delta′-SrSiO3 by r2SCAN+U ΔSCF, scaled to measurement -> estimated energy of Ce³⁺'s lowest 4f-5d absorption 3.78 eV
BaZnCO3F2 (P63/m, #176) by r2SCAN+U ΔSCF, scaled to measurement -> estimated energy of Ce³⁺'s lowest 4f-5d absorption 4.84 eV